Simulation summary

[r2SCAN meta-GGA] titanium oxide Ti₃O (Cmmm): hull distance = 0.0 meV/atom, E_coh = 5.75 eV/atom, total density of states (TDOS) at EF = 0.51 per eV per atom, unrenormalised electronic heat capacity coefficient = 4.80 mJ/(mol K²), ρ = 4.96 g/cm3
[r2SCAN meta-GGA] intermetallic FeRh₄Zn₂In (P4/mmm): hull distance = 25 meV/atom, E_coh = 4.40 eV/atom, total density of states (TDOS) at EF = 0.35 per eV per atom, unrenormalised electronic heat capacity coefficient = 6.56 mJ/(mol K²), ρ = 10.5 g/cm3
[r2SCAN meta-GGA] La4MgIn3 (I4/mmm): hull distance = 36 meV/atom, E_coh = 3.60 eV/atom, total density of states (TDOS) at EF = 0.86 per eV per atom, unrenormalised electronic heat capacity coefficient = 16.24 mJ/(mol K²), ρ = 6.16 g/cm3
[r2SCAN meta-GGA] Y₃PdPtAgIn₃ (P-6): hull distance = 0.0 meV/atom, E_coh = 4.44 eV/atom, total density of states (TDOS) at EF = 0.48 per eV per atom, unrenormalised electronic heat capacity coefficient = 10.26 mJ/(mol K²), ρ = 8.52 g/cm3, heat of formation with spin-orbit effects included = -0.857 eV/atom
[r2SCAN meta-GGA] Y2IrGa6 (C2/m): hull distance = 103 meV/atom, E_coh = 4.23 eV/atom, total density of states (TDOS) at EF = 0.41 per eV per atom, unrenormalised electronic heat capacity coefficient = 8.64 mJ/(mol K²), ρ = 7.92 g/cm3, heat of formation with spin-orbit effects included = -0.628 eV/atom
[r2SCAN meta-GGA] intermetallic Nd₃NiGa₁₀ (Pmmm): hull distance = 0.0 meV/atom, total density of states (TDOS) at EF = 0.24 per eV per atom, unrenormalised electronic heat capacity coefficient = 8.0 mJ/(mol K²), ρ = 7.21 g/cm3
[r2SCAN+rVV10] Y2FeCo (R3m): hull distance = 100 meV/atom, E_coh = 4.66 eV/atom, total density of states (TDOS) at EF = 0.40 per eV per atom, unrenormalised electronic heat capacity coefficient = 3.80 mJ/(mol K²), ρ = 5.41 g/cm3
[r2SCAN meta-GGA] zirconium vanadium germanide ZrVGe (P4/nmm): hull distance = 0.0 meV/atom, E_coh = 5.50 eV/atom, total density of states (TDOS) at EF = 0.43 per eV per atom, unrenormalised electronic heat capacity coefficient = 3.06 mJ/(mol K²), ρ = 7.00 g/cm3
[r2SCAN+U] La4Mn6O19 (I23): hull distance = 0.0 meV/atom, total density of states (TDOS) at EF = 0.54 per eV per atom, unrenormalised electronic heat capacity coefficient = 36.5 mJ/(mol K²), ρ = 5.83 g/cm3
[r2SCAN meta-GGA] intermetallic Ca₃Ag₉In₂ (Immm): hull distance = 43 meV/atom, E_coh = 2.86 eV/atom, total density of states (TDOS) at EF = 0.38 per eV per atom, unrenormalised electronic heat capacity coefficient = 12.6 mJ/(mol K²), ρ = 7.11 g/cm3
[r2SCAN meta-GGA] intermetallic Ba₂Au₃Sn₄Bi (P-4m2): hull distance = 56 meV/atom, E_coh = 3.51 eV/atom, total density of states (TDOS) at EF = 0.34 per eV per atom, unrenormalised electronic heat capacity coefficient = 8.0 mJ/(mol K²), ρ = 9.14 g/cm3, heat of formation with spin-orbit effects included = -0.547 eV/atom
[r2SCAN meta-GGA] La2GaAl (P4/mmm): hull distance = 78 meV/atom, E_coh = 4.07 eV/atom, total density of states (TDOS) at EF = 0.34 per eV per atom, unrenormalised electronic heat capacity coefficient = 3.24 mJ/(mol K²), ρ = 5.70 g/cm3
[r2SCAN meta-GGA] intermetallic Y₄CoGa₁₂ (Im-3m): hull distance = 29 meV/atom, E_coh = 3.82 eV/atom, total density of states (TDOS) at EF = 0.27 per eV per atom, unrenormalised electronic heat capacity coefficient = 10.7 mJ/(mol K²), ρ = 6.73 g/cm3
[r2SCAN meta-GGA] intermetallic Mg₈InGa₂ (P-1): hull distance = 68 meV/atom, E_coh = 2.04 eV/atom, total density of states (TDOS) at EF = 0.35 per eV per atom, unrenormalised electronic heat capacity coefficient = 9.1 mJ/(mol K²), ρ = 3.22 g/cm3
[r2SCAN meta-GGA] NbRh3 (Pm-3m): hull distance = 7 meV/atom, E_coh = 6.26 eV/atom, total density of states (TDOS) at EF = 0.50 per eV per atom, unrenormalised electronic heat capacity coefficient = 4.72 mJ/(mol K²), ρ = 11.54 g/cm3
[r2SCAN+U] Sr2La3CuFe4O15 (R-3m): hull distance = 17 meV/atom, total density of states (TDOS) at EF = 0.09 per eV per atom, unrenormalised electronic heat capacity coefficient = 5.0 mJ/(mol K²), ρ = 6.37 g/cm3
[r2SCAN meta-GGA] intermetallic SrLaPd₂ (Amm2): hull distance = 28 meV/atom, E_coh = 4.20 eV/atom, total density of states (TDOS) at EF = 0.61 per eV per atom, unrenormalised electronic heat capacity coefficient = 5.72 mJ/(mol K²), ρ = 6.91 g/cm3
[r2SCAN meta-GGA] intermetallic Ca₂In₅Bi (Pbam): hull distance = 50 meV/atom, E_coh = 2.73 eV/atom, total density of states (TDOS) at EF = 0.43 per eV per atom, unrenormalised electronic heat capacity coefficient = 8.16 mJ/(mol K²), ρ = 6.69 g/cm3, heat of formation with spin-orbit effects included = -0.424 eV/atom
[r2SCAN meta-GGA] intermetallic GdGa (Cmcm): hull distance = 0.0 meV/atom, E_coh = 4.13 eV/atom, total density of states (TDOS) at EF = 0.65 per eV per atom, unrenormalised electronic heat capacity coefficient = 3.06 mJ/(mol K²), ρ = 7.72 g/cm3
[r2SCAN meta-GGA] zirconium manganese silicide ZrMnSi (P-62m): hull distance = 10 meV/atom, E_coh = 5.29 eV/atom, total density of states (TDOS) at EF = 0.40 per eV per atom, unrenormalised electronic heat capacity coefficient = 2.82 mJ/(mol K²), ρ = 5.92 g/cm3
[r2SCAN+rVV10] silver indium bromide Ag₃InBr₈ (C2/m): hull distance = 17 meV/atom, E_coh = 2.55 eV/atom, total density of states (TDOS) at EF = 0.58 per eV per atom, unrenormalised electronic heat capacity coefficient = 16.4 mJ/(mol K²), ρ = 5.37 g/cm3
[r2SCAN meta-GGA] intermetallic Nb₅Ru₆Al (Immm): hull distance = 65 meV/atom, E_coh = 6.52 eV/atom, total density of states (TDOS) at EF = 0.76 per eV per atom, unrenormalised electronic heat capacity coefficient = 21.4 mJ/(mol K²), ρ = 9.89 g/cm3
[r2SCAN meta-GGA] Y4RuCu2Zn (R-3m): hull distance = 10 meV/atom, E_coh = 4.31 eV/atom, total density of states (TDOS) at EF = 0.66 per eV per atom, unrenormalised electronic heat capacity coefficient = 12.40 mJ/(mol K²), ρ = 6.44 g/cm3
[r2SCAN+rVV10] intermetallic Ba₃Sr₂Mg₂Au₄ (P-3m1): hull distance = 89 meV/atom, E_coh = 3.20 eV/atom, total density of states (TDOS) at EF = 0.59 per eV per atom, unrenormalised electronic heat capacity coefficient = 15.4 mJ/(mol K²), ρ = 6.24 g/cm3, heat of formation with spin-orbit effects included = -0.529 eV/atom